With PET-MAD-S 1.6 (machine-learned potential), we obtain for ordered In0.4Ga0.2Al0.4As [R3m] a conventional cell volume (hexagonal axes) of 751.4 Å³, a number of atoms in the cell of 30 and a volume per atom of 25.05 Å³. With HSE06+D3, we obtain for NaCl-type CdS a conventional cell volume of 155.4 Å³ and a number of formula units Z of 4. Calculations on SrCa3Zn2N4 [Amm2] with MACE-MPA-0 (machine-learned potential) yield a conventional cell volume of 342.2 Å³ and a number of formula units Z of 2. Calculations on La2Sc4InGa5 [I4/mmm] with r²SCAN+SOC yield a conventional cell volume of 522.7 Å³ and a number of formula units Z of 2. With RPBE, we obtain for tetragonal Na3SbS4 [P-42_1c] a conventional cell volume of 417.4 Å³ and a number of atoms in the cell of 16. With r²SCAN, we obtain for RuCuP [F-43m] a conventional cell volume of 160.9 Å³, a number of atoms in the cell of 12 and a volume per atom of 13.41 Å³. With PET-OMat-S+D3(BJ) (machine-learned potential), we obtain for SrYCuSeTe2 [Cmcm] a conventional cell volume (Z = 4) of 632.4 Å³. With r²SCAN, we obtain for La2HfTiO6 [P21/c] a conventional cell volume of 268.4 Å³ and a number of atoms in the cell of 20. With PBE+D3(BJ), we obtain for InBN2 [P-4m2] a conventional cell volume (Z = 1) of 39.83 Å³ and a volume per atom of 9.958 Å³. With MACE-MPA-0 (machine-learned potential), we obtain for ordered InAs0.5P0.5 [P4/mmm] a conventional cell volume of 88.87 Å³ and a number of atoms in the cell of 4. With r²SCAN, we obtain for TiCu4Al [Cmmm] a conventional cell volume (Z = 2) of 151.8 Å³. Calculations on Hg2Zn3Cd5S4Se6 [Cm] with PBEsol yield a conventional cell volume of 1005 Å³ and a number of formula units Z of 2. With r²SCAN, we obtain for Cs4Al3Ti4BO16 [I-42m] a conventional cell volume (56 atoms) of 1040 Å³. Calculations on Se [P3_221] with r²SCAN+D3(BJ) yield a conventional cell volume (9 atoms) of 256.2 Å³. Calculations on HgSb2 [P-3m1] with PBEsol yield a conventional cell volume of 83.13 Å³ and a number of formula units Z of 1. Calculations on TiMo2Ni9 [R3m] with PBEsol yield a conventional cell volume (hexagonal axes) of 411.2 Å³, a number of formula units Z of 3 and a volume per atom of 11.42 Å³.